Calculated properties

trigonal Nb10Si6C in P-31m | r2SCAN meta-GGA | mean on-site force constant Φii of Nb 236 N/m | mean on-site force constant Φii of Si 191 N/m | mean on-site force constant Φii of C 215 N/m
tetragonal Cu3MgSr2As4 in P-4m2 | optB86b-vdW | density of electronic states g(E) within roughly 0.4 eV on either side of the Fermi level 0.176 states/eV per atom